DFT results

beta-CaB₄O₇, substitutional lithium on the calcium site (LiCa) / HSE06 (remark: further charges may be stable) / trap level E_t − E_v (0/−): 0.77 eV / trap depth E_c − E_t (0/−): 7.82 eV
4H-SiC (space group P63mc), Be on Si's site next to P on C's site / r2SCAN / trap level E_t − E_v (+/0): -0.05 eV / trap level E_t − E_v (0/−): 0.44 eV
hexagonal Ga₂S₃, sulfur on the gallium site (SGa), 6a (0.02, 0.36, 0.66) / DD-RSH-CAM (remark: further charges may be stable) / trap level E_t − E_v (2+/+): 0.08 eV / trap depth E_c − E_t (2+/+): 3.43 eV / trap level E_t − E_v (+/−): 1.43 eV / trap depth E_c − E_t (+/−): 2.08 eV / trap level E_t − E_v (−/2−): 2.33 eV / trap depth E_c − E_t (−/2−): 1.18 eV
WZn₃N₄ (space group Pmn2₁), substitutional manganese on the zinc site (MnZn), at (0.25, 0.33, 0.5) on the 4b Wyckoff position / r2SCAN with HSE06 band edges / trap level E_t − E_v (0/−): 3.69 eV
Cu2HgSiS4 (space group Pmn21), N on S's site, site 2a at 0 0.36 0.09 / DD-RSH-CAM (remark: further charges may be stable) / trap level E_t − E_v (0/−): 1.27 eV / trap depth E_c − E_t (0/−): 0.87 eV
β-Ga2O3 (space group C2/m), Al on Ga's site next to Li on Ga's site / PBE0 / trap level E_t − E_v (+/0): 1.51 eV / trap level E_t − E_v (0/−): 1.72 eV / trap level E_t − E_v (−/2−): 1.96 eV
Sc₂O₂S (space group P6₃/mmc), sulfur vacancy (VS) / HSE06 (remark: further charges may be stable) / trap level E_t − E_v (2+/+): 1.80 eV / trap depth E_c − E_t (2+/+): 1.39 eV / trap level E_t − E_v (+/0): 2.41 eV / trap depth E_c − E_t (+/0): 0.77 eV
zinc-blende GaAs, arsenic–gallium defect pair (AsGa–GaAs) / r2SCAN / trap level E_t − E_v (+/0): 0.00 eV / trap level E_t − E_v (0/2−): 0.90 eV